Simulation summary

the potassium strontium magnesium chloride K3SrMg2Cl9 in P-3m1 was studied in r²SCAN+rVV10, where its average Bader charge of K equals 0.90 e, its average Bader charge of Sr equals 1.61 e, its average Bader charge of Mg equals 1.74 e and its average Bader charge of Cl equals -0.87 e.
Nb2NiPt9 in P4/mmm was studied in DFT-r2SCAN, where its largest local spin moment inside an integration sphere equals 1.08 μ_B.
Within DFT-HSE06, Li3CoFeO5 in C2/m is found to have a calculated smallest valence-to-conduction band separation at the same k-point of 1.75 eV.
Ti2MoAlN2 in Imm2 (at 8 GPa) was studied in DFT-r2SCAN, where its unit-cell edge length a equals 4.096 angstrom, its lattice constant b equals 4.112 angstrom, its lattice parameter c equals 8.222 angstrom, its volumetric mass density equals 5.917 g/cm³, its average nearest-neighbor distance equals 1.996 angstrom and its distance from titanium to the closest atom in its first coordination shell equals 2.019 angstrom.
Within r²SCAN+rVV10, CdIn2Po4 in I-4 is found to have a nearest-neighbour bond length d(In–Po) of 2.90 angstrom and a nearest-neighbour bond length d(Cd–Po) of 2.92 angstrom.
the manganese tantalum oxide Mn4Ta2O9 in Cc was studied in r²SCAN+U shifted to the HSE06 gap, where its direct optical absorption onset E_onset at 1 μm⁻¹ equals 4.07 eV, its calculated energy difference ΔE (absorption onset minus band gap) equals 0.08 eV, its direct optical absorption onset E_onset at 10 μm⁻¹ equals 4.29 eV, its 589 nm absorption coefficient due to k-conserving transitions equals 0.00 per μm and its theoretical maximum power conversion efficiency of a 0.5 μm thick solar cell from direct absorption equals 0.0 %.
Zr4GeSi(101) surface in P4/mcc (4.1 Å thick film) was studied in DFT-HSE06, where its mean density of states in a window of roughly ±0.2 eV centred on EF equals 0.672 states/eV per atom.
The (110) surface of hafnium titanate (HfTiO4) in Cmmm (terminated by O over Ti and, on the other side, terminated by O over Hf) was studied in DFT-r2SCAN, where its averaged surface energy E_surf equals 1.24 J/m^2 and its mean surface stress (fxx + fyy)/2 (tension positive) equals 0.4 N/m.
Within DFT-r2SCAN, niobium diarsenide (NbAs2) in C2/m is found to have a Nb 4d projected DOS at the Fermi level (states/eV per Nb atom) of 0.12, an As 4s projected DOS at the Fermi level (states/eV per As atom) of 0.003 and an As 4p projected DOS at the Fermi level (states/eV per As atom) of 0.036.
Within DFT-r2SCAN, the rhodium zinc silicide Rh2Zn2Si in P4/mbm is found to have an unscreened intraband plasma energy of 4.97 eV, a lowest of the three principal unscreened plasma energies of 3.77 eV, a lowest plasmon energy of 15.05 eV, a solar absorptivity of the opaque material of 47 %, a luminous transmittance of a 10 nm thick film of 33 % and a hyperbolic spectral bandwidth Δ(ħω) of 0.66 eV.
the cesium silver cobalt bromide Cs3AgCo2Br8 in P-3m1 was studied in r²SCAN+U+rVV10 shifted to the HSE06 gap, where its direct optical absorption onset E_onset at 1 μm⁻¹ equals 3.92 eV, its calculated energy difference ΔE (absorption onset minus band gap) equals 0.40 eV, its direct optical absorption onset E_onset at 10 μm⁻¹ equals 4.25 eV, its 589 nm absorption coefficient due to k-conserving transitions equals 0.00 per μm and its theoretical maximum power conversion efficiency of a 0.5 μm thick solar cell from direct absorption equals 0.3 %.
PdAg3Zn6 in P21/m was studied in DFT-r2SCAN, where its nearest-neighbour bond length d(Pd–Zn) equals 2.61 angstrom, its minimum Zn–Zn interatomic distance equals 2.66 angstrom and its nearest-neighbour bond length d(Ag–Zn) equals 2.69 angstrom.
the cadmium tin bromide Cd3SnBr8 in R-3m was studied in r²SCAN+rVV10, where its calculated bandgap equals 2.12 eV.
Within r²SCAN+rVV10, amorphous 85.2Al2O3·14.8ZrO2 (remark: a learned potential made the glass; this method failed its lab check; its conductivities tend to be low) is found to have an Allen–Feldman κ at 100 K of 0.535 W/(m K), an Allen–Feldman κ at 150 K of 0.864 W/(m K), an Allen–Feldman κ at 200 K of 1.12 W/(m K), an Allen–Feldman κ at 250 K of 1.31 W/(m K), an Allen–Feldman κ at 400 K of 1.64 W/(m K) and an Allen–Feldman κ at 500 K of 1.74 W/(m K).
Eu3GaO6 in Cmc21 was studied in DFT-HSE06, where its calculated bandgap equals 3.21 eV.
Within DFT-HSE06, the copper mercury gallium selenide CuHg2GaSe4 in Fmm2 is found to have a calculated bandgap of 0.49 eV.
Within r²SCAN+rVV10, C16H10 in P21/c is found to have a bulk modulus B0 of 10 GPa.
NaLi8NSe3 in Pm-3m was studied in DFT-r2SCAN, where its selenium electric field gradient (Vzz) equals -3.60 ×10²¹ V/m² and its η of the EFG at Se equals 0.00.
Within DFT-r2SCAN, the (11-20) surface of Be2Zn3Se5 in R3m (3.8 Å film) is found to have an E_vac − E_CBM of 2.88 eV.
Within PET-OMAD-S (machine-learned potential), Ba2AgO2F in R-3m is found to have a lowest zone-center optical phonon frequency (negative if imaginary) of 44.14 cm-1, an average lattice thermal conductivity at 300 K of 1.091 W/(m K), a phonon thermal conductivity κph in the plane normal to c at 300 K of 0.995 W/(m K), a c-axis phonon thermal conductivity κph at T = 300 K of 1.284 W/(m K) and an isotropic average of the lattice thermal conductivity tensor at 300 K in the absence of isotopic disorder of 1.093 W/(m K).
vacancy-ordered double perovskite rubidium hexabromoplatinate(IV) was studied in r²SCAN+rVV10, where its number of electrons in occupied 4p states per Rb atom equals 6.0, its Rb 4p-band center vs. VBM (occupied states) equals -9.20 eV, its number of electrons in occupied 5d states per Pt atom equals 8.3, its Pt 5d-band center vs. VBM (occupied states) equals -3.34 eV, its number of electrons in occupied 4p states per Br atom equals 5.4 and its Br 4p-band center vs. VBM (occupied states) equals -1.58 eV.
Within DFT-r2SCAN, intermetallic CaHf2Rh3 in P4/mmm is found to have a Re εr at 633 nm wavelength of -3.3 and an imaginary permittivity ε″ at 633 nm of 10.
RbCuCoCl4 in P21/m was studied in r²SCAN+U+rVV10, where its E above hull equals 62 meV/atom and its volumetric mass density equals 3.36 g/cm³.
Within r²SCAN+SOC, electrons in K2AgSb in Cmcm is found to have a maximum power factor per unit relaxation time (PF/τ) for Seebeck magnitudes ≥ 100 μV/K at 300 K of 3.7 ×10¹⁰ W/(m K² s) and a maximum power factor per unit relaxation time (PF/τ) for Seebeck magnitudes ≥ 100 μV/K at 600 K of 12 ×10¹⁰ W/(m K² s).